Simulation summary

Compound	System	Theory	Remark	Result
LaNi3/AlGaN2(0001)	-	r2SCAN with HSE06 band edges	this method failed its lab check	electron barrier 0.88 eV; hole barrier 3.30 eV
IrSi on Si(001), with segregated S	-	r2SCAN with HSE06 band edges	this method failed its lab check	electron barrier 0.52 eV; hole barrier 0.60 eV
hexagonal Mg(0001) on orthorhombic Si2CN4(100)	-	r2SCAN+rVV10 with HSE06 band edges	this method failed a lab check: a barrier's change between two metals on one substrate	electron barrier 3.02 eV; hole barrier 2.75 eV
(212)-oriented NiSi contact on (001)-oriented silicon, with selenium substituted for silicon at the interface	at a coverage of 1.69 × 10¹⁴ atoms cm⁻²	HSE06 hybrid DFT	an idealized interface; the same calculation in r2SCAN failed its lab check	electron barrier 0.42 eV; hole barrier 0.73 eV
TiZn3/4H-SiC(0001)	-	r2SCAN with HSE06 band edges	this method failed its lab check	electron barrier 1.17 eV; hole barrier 1.96 eV
1L HfSe2/Au(111)	-	r2SCAN+rVV10 with HSE06 band edges	this method failed a lab check: a barrier's change between two contacts, against spectra	electron barrier 0.256 eV; hole barrier 0.88 eV
cubic LaMg(110) on cubic ZnS(110)	-	r2SCAN+rVV10 with HSE06 band edges	this method failed a lab check: a barrier's change between two metals on one substrate	electron barrier 0.97 eV; hole barrier 2.43 eV
trigonal Co2AlSi2(01-11) on orthorhombic perovskite BaTiO3(010)	-	r2SCAN+rVV10 with HSE06 band edges	this method failed a lab check: a barrier's change between two metals on one substrate	electron barrier 0.16 eV; hole barrier 3.36 eV
cubic Laves phase YRh2(110) on rhombohedral Ga7Te10(01-12)	-	r2SCAN+rVV10 with HSE06 band edges	this method failed a lab check: a barrier's change between two metals on one substrate	electron barrier 1.09 eV; hole barrier 0.395 eV
Nb on CdSe(0001)	-	r2SCAN with HSE06 band edges	this method failed a lab check: a barrier's change between two contacts on one III–V crystal; this method failed a lab check: a barrier's change between two nitrides or other such compounds on Si or Ge	electron barrier -0.38 eV; hole barrier 1.79 eV
CrB/ZnO(10-10)	-	r2SCAN with HSE06 band edges	this method failed its lab check	electron barrier -0.08 eV; hole barrier 2.58 eV
LaNi3/AlN(10-10)	-	r2SCAN with HSE06 band edges	this method failed its lab check	electron barrier 2.54 eV; hole barrier 3.07 eV
tetragonal TiAl(001) on tetragonal Cu2ZnSiTe4(001)	-	r2SCAN+rVV10 with HSE06 band edges	this method failed a lab check: a barrier's change between two metals on one substrate	electron barrier 0.59 eV; hole barrier 0.28 eV
1L SnSe2/Bi(01-12)	-	r2SCAN+rVV10 with HSE06 band edges	this method failed a lab check: a barrier's change between two contacts, against spectra	electron barrier 0.157 eV; hole barrier 1.28 eV
tetragonal WSi2(001) on B3 AlSb(100), fit 2	-	r2SCAN+rVV10 with HSE06 band edges	this method failed a lab check: a barrier's change between two metals on one substrate	electron barrier 1.18 eV; hole barrier 0.372 eV
orthorhombic NiSi(001) on cubic SrZrO3(100)	-	r2SCAN+rVV10 with HSE06 band edges	this method failed a lab check: a barrier's change between two metals on one substrate	electron barrier 1.30 eV; hole barrier 3.55 eV
rutile-type IrO2(101) on monoclinic As2S3(010)	-	r2SCAN+rVV10 with HSE06 band edges	this method failed a lab check: a barrier's change between two metals on one substrate	electron barrier 1.32 eV; hole barrier 1.39 eV
orthorhombic CuTe(001) on chalcopyrite CuInTe2(001)	-	r2SCAN+rVV10 with HSE06 band edges	this method failed a lab check: a barrier's change between two metals on one substrate	electron barrier 0.05 eV; hole barrier 0.78 eV
Nb3Se4/ZnO(10-10)	-	r2SCAN with HSE06 band edges	this method failed its lab check	electron barrier 0.31 eV; hole barrier 2.19 eV
hexagonal Ti(0001) on cubic YN(100)	-	r2SCAN+rVV10 with HSE06 band edges	this method failed a lab check: a barrier's change between two metals on one substrate	electron barrier -0.253 eV; hole barrier 1.32 eV
CaF2-type NiSi2(110) on hexagonal GaN(11-20)	-	r2SCAN+rVV10 with HSE06 band edges	this method failed a lab check: a barrier's change between two metals on one substrate	electron barrier 0.824 eV; hole barrier 2.38 eV
TiAl3-type NbGa3(101) on orthorhombic Al2TiO5(010)	-	r2SCAN+rVV10 with HSE06 band edges	this method failed a lab check: a barrier's change between two metals on one substrate	electron barrier 0.548 eV; hole barrier 4.17 eV
Pt(001) on KCl(001) (rock salt structure)	-	r2SCAN+rVV10 with HSE06 band edges	-	electron barrier 3.53 eV
Ta(110)/BaWO4(001) (scheelite type) interface	-	r2SCAN+rVV10 with HSE06 band edges	-	electron barrier 1.74 eV
AuIn2 on 4H-SiC(0001)	-	r2SCAN with HSE06 band edges	this method failed its lab check	electron barrier 1.46 eV; hole barrier 1.68 eV
CaGe/β-Ga2O3(100)	-	r2SCAN with HSE06 band edges	this method failed its lab check	electron barrier 0.02 eV; hole barrier 4.16 eV
orthorhombic NbB(001) on trigonal Mg4Ta2O9(0001)	-	r2SCAN+rVV10 with HSE06 band edges	this method failed a lab check: a barrier's change between two metals on one substrate	electron barrier 1.55 eV; hole barrier 4.34 eV
cubic LiZn(100) on rhombohedral GaBO3(10-11)	-	r2SCAN+rVV10 with HSE06 band edges	this method failed a lab check: a barrier's change between two metals on one substrate	electron barrier 0.891 eV; hole barrier 5.42 eV
Zr2Si on Si(110), with segregated Hf	-	r2SCAN with HSE06 band edges	this method failed its lab check	electron barrier 0.28 eV; hole barrier 0.84 eV
VSi2/Si(111), with Sn segregated at the interface	-	r2SCAN with HSE06 band edges	this method failed its lab check	electron barrier 0.54 eV; hole barrier 0.58 eV
orthorhombic BiTi8O7(010) on hexagonal BeO(10-10)	-	r2SCAN+rVV10 with HSE06 band edges	this method failed a lab check: a barrier's change between two metals on one substrate	electron barrier 4.14 eV; hole barrier 5.45 eV
Fm-3m Ag(110) on F-43m BeTe(110)	-	r2SCAN+rVV10 with HSE06 band edges	this method failed a lab check: a barrier's change between two metals on one substrate	electron barrier 1.44 eV; hole barrier 0.942 eV